Calculated properties

## Cs<sub>2</sub>PbF<sub>6</sub> (P-3m1, trigonal), (0001) surface
DFT-r2SCAN results
surface energy: 0.15 J m-2

## ScMn<sub>2</sub>B (Cmcm, orthorhombic), (010) surface
DFT-r2SCAN results
surface energy: 1.92 J m-2

## Hf2Zr7 (P-62m), (10-10) surface, 14.9 Å film
WC results
remark: doubtful: it includes the strain energy of another functional's geometry
surface energy: 1.92 J m-2

## Fr2SrCdAt6 (I4/m), (114) surface
r2SCAN+rVV10 results
surface energy: 0.24 J m-2

## Ca<sub>4</sub>ScSn<sub>3</sub> (I4/mcm, tetragonal), (321) surface
DFT-r2SCAN results
surface energy: 0.80 J m-2

## Ba<sub>2</sub>RhPdIn<sub>6</sub> (Immm, orthorhombic), (010) surface, 2 In termination above Ba<sub>2</sub>RhPdIn<sub>2</sub>
DFT-r2SCAN results
surface energy: 0.73 J m-2

## discandium carbide (P-3m1, trigonal), (11-20) surface, 8.2 Å film
DFT-PBEsol results
surface energy: 1.73 J m-2

## MgInSbTe (R3m, rhombohedral), (01-18) surface
r2SCAN+rVV10 results
surface energy: 0.50 J m-2

## YTa2O5N (Pc), (10-1) surface
DFT-r2SCAN results
surface energy: 1.47 J m-2

## Fe<sub>14</sub>AlGe (Cmmm, orthorhombic), (001) surface
DFT-r2SCAN results
surface energy: 2.06 J m-2

## TiV<sub>2</sub> (I4/mmm, tetragonal), (103) surface
DFT-PBEsol results
surface energy: 2.41 J m-2

## NaAlGe (P4/nmm), (101) surface, ending in Na over Al
DFT-r2SCAN results
surface energy: 0.56 J m-2